## Rb$_{2}$CdF$_{2}$Cl$_{2}$ (space group I4/mmm)
DFT-PBEsol results
θ$_{D}$^el: 205.2 K

## tantalum hafnium vanadium nitride (TaHfV$_{2}$N$_{4}$) (space group Pmm2)
DFT-PBEsol results
θ$_{D}$^el: 675.1 K

## Mg$_{2}$PtPd intermetallic (space group P4/mmm)
DFT-PBEsol results
θ$_{D}$^el: 318.4 K

## cobalt platinum germanide (Co$_{3}$PtGe$_{4}$) (space group C2/m)
DFT (r2SCAN) results
θ$_{D}$^el: 384.5 K